DFT-r2SCAN gives Rh2P [Fm-3m] an E_f of -0.84 eV/atom.
rev-vdW-DF2 predicts that Ni2In-type Zr2Al has an E_f of -0.38 eV/atom.
MACE-MPA-0 (machine-learned potential) gives ZrTiGe2O8 [I-4m2] (1 + 1 superlattice) an E_f of -2.48 eV/atom.
r2SCAN+rVV10 predicts that K5Pb2S5 [C2/m] has an E_f of -1.04 eV/atom.
r2SCAN+U predicts that NiRhO4 [Cmmm] has an E_f of -0.85 eV/atom.
r2SCAN+rVV10 predicts that CePuH2Br4 [P-6m2] has an E_f of -1.64 eV/atom.
DFT-r2SCAN predicts that Hf6MnCo5 [Cmmm] has an E_f of -0.34 eV/atom.
r2SCAN+rVV10 gives C16H14N4 [P-1] an E_f of -0.01 eV/atom.